| crystal | symmetry | case | method | result | measured |
|---|---|---|---|---|---|
| RbNiMnS3 | P21/m, #11 | - | r2SCAN meta-GGA | 4p orbital population per Rb atom (occupied states) 6.0; Rb 4p-band center vs. EF (occupied states) -11.46 eV; 3d orbital population per Ni atom (occupied states) 8.6; Ni 3d-band center vs. EF (occupied states) -2.56 eV; 3d orbital population per Mn atom (occupied states) 5.2; Mn 3d-band center vs. EF (occupied states) -3.38 eV | - |
| Ta0.267Nb0.733C | Fm-3m, #225 | disordered solid solution | r2SCAN meta-GGA | volume 11.2 Å3/atom | - |
| ZrO2 | P42/nmc | - | r2SCAN meta-GGA | slope of Eg versus pressure 4.2 meV/GPa; computed band gap volume deformation potential -0.77 eV; computed volume deformation potential of the minimum direct band gap -1.05 eV; K 182 GPa | ZrO2 (ZrO2 type, 7-coordinated, P21/c): bulk modulus = 210 GPa |
| Mg5SeTe4 | I-4m2 | - | DFT (PBEsol) | C13 33.31 GPa; C33 45.28 GPa; C44 17.01 GPa; ν (Hill average) 0.356; polycrystalline longitudinal sound velocity 3.823 km/s; shear sound speed (polycrystalline) 1.806 km/s | - |
| AgCo2F12 | P-1, #2 | - | HSE06 hybrid DFT | maximum absolute local magnetic moment on Co (atomic-sphere integration) 3.25 μ_B; maximum absolute local magnetic moment on F (atomic-sphere integration) 0.40 μ_B; maximum absolute local magnetic moment on Ag (atomic-sphere integration) 0.37 μ_B | - |
| Na6InSn2 | R-3m, #166 | - | r2SCAN meta-GGA | total DOS at the Fermi energy calculated with SOC 0.33 per eV per atom | - |
| Zn4Te3Se | P-43m | neutral Se vacancy, Se-rich | r²SCAN+rVV10 | E_f 3.91 eV | - |
| copper(II) hydroxyfluoride | P21/c, #14 | - | r²SCAN+rVV10 | net magnetic moment μ 0.00 μ_B/atom | - |
| Ca3Pb6BiSb2 | C2/m | on the lattice of Ca3In6BiSb2 | r2SCAN meta-GGA | lowest optical phonon frequency at Γ (imaginary shown as negative) 25.00 cm-1 | - |
| β-tridymite silicon(IV) oxide | - | - | r2SCAN meta-GGA | K0 158 GPa | SiO2 (amorphous, silica glass): bulk modulus = 37 GPa |
| Sr2Pd2Al | Fdd2 | - | r2SCAN meta-GGA | critical temperature Tc (Coulomb pseudopotential μ* = 0.10) 0.72 K; critical temperature Tc (Coulomb pseudopotential μ* = 0.16) 0.13 K | - |
| zinc-blende carborundum | - | +0.75% [110]/[001] shear strain | DFT (PBEsol) | strain-induced change in total energy 0.441 meV atom⁻¹; shear stress σs 1.828 GPa | - |
| rubidium scandium double tungstate | P-3m1, #164 | - | r2SCAN meta-GGA | ΔE_hull 6 meV atom⁻¹; cohesive energy 6.31 eV per atom; crystal density 4.68 g/cm^3; ΔEf with SOC -2.685 eV per atom | - |
| Ti3Ru5P4 | Pm, #6 | - | r2SCAN meta-GGA | 3d orbital population per Ti atom (occupied states) 2.9; Ti 3d-band center vs. EF (occupied states) -2.36 eV; 4d orbital population per Ru atom (occupied states) 7.3; Ru 4d-band center vs. EF (occupied states) -3.08 eV; 3p orbital population per P atom (occupied states) 3.5; P 3p-band center vs. EF (occupied states) -5.43 eV | - |
| Ni6AlGe | P4/mmm | - | r2SCAN meta-GGA | ε′(633 nm) -9.5; ε2 at 633 nm 19 | - |
| HfFe5P3 | P21/m, #11 | - | r2SCAN meta-GGA | bare plasma frequency ωpl 1.93 eV; RMS Fermi velocity 2.07 ×10⁵ m/s; product of electrical resistivity ρ and carrier mean free path λ 30.5 ×10⁻¹⁶ Ω m²; lowest free-carrier plasma energy 1.72 eV; ħω_p (max) 2.24 eV; ρλ along the most favorable axis 24.7 ×10⁻¹⁶ Ω m² | - |